Simulation summary

r2SCAN predicts that LaCuSe<sub>2</sub> (P2<sub>1</sub>/c, monoclinic) has a volume of the conventional unit cell (Z = 4) of 373.8 Å³.
PBEsol predicts that CsYS<sub>2</sub>O<sub>8</sub> (P-3m1, trigonal) has a volume of the conventional unit cell (12 atoms) of 220.4 Å³ and a volume per atom of 18.37 Å³.
SevenNet-l3i5 (machine-learned potential) gives FePt<sub>2</sub>Rh (I-4m2, tetragonal) a volume of the conventional unit cell of 115.7 Å³ and a number of formula units Z of 2.
PET-OMAD-S (machine-learned potential) predicts that Sr<sub>2</sub>AlGeP (P2<sub>1</sub>/m, monoclinic) has a volume of the conventional unit cell of 261.4 Å³ and a number of atoms in the cell of 10.
r²SCAN+rVV10 predicts that Pb<sub>2</sub>CdO<sub>2</sub>Cl<sub>2</sub> (C2/m, monoclinic) has a volume of the conventional unit cell of 299.3 Å³ and a number of atoms in the cell of 14.
GAM gives PdCu<sub>2</sub>In<sub>2</sub> (R-3m, rhombohedral) a volume of the conventional unit cell (hexagonal axes, Z = 3) of 258.6 Å³.
SevenNet-0 (machine-learned potential) gives KVHFBr<sub>2</sub> (Pmmm, orthorhombic) a volume of the conventional unit cell (Z = 1) of 136.3 Å³.
PET-OMat-S (machine-learned potential) gives AlBP2 (Cm) a volume of the conventional unit cell (Z = 4) of 257.7 Å³ and a volume per atom of 16.10 Å³.
PBEsol predicts that B1 indium nitride has a volume of the conventional unit cell (Z = 4) of 99.97 Å³ and a volume per atom of 12.50 Å³.
PBEsol gives Y<sub>3</sub>LaO<sub>6</sub> (R-3, rhombohedral) a volume of the conventional unit cell (hexagonal axes) of 932.0 Å³, a number of formula units Z of 6 and a volume per atom of 15.53 Å³.
HSE06 predicts that Zn<sub>3</sub>Cd<sub>3</sub>Se<sub>2</sub>Te<sub>4</sub> (P3m1, trigonal) has a volume of the conventional unit cell of 361.1 Å³, a number of atoms in the cell of 12 and a volume per atom of 30.09 Å³.
EAM (force field) predicts that Ag<sub>8</sub>Al (I4/mmm, tetragonal) has a volume of the conventional unit cell of 305.8 Å³ and a number of formula units Z of 2.